DFT results

Li4CdN2 [R-3m, #166] by PBEsol -> calculated energy gap 0.59 eV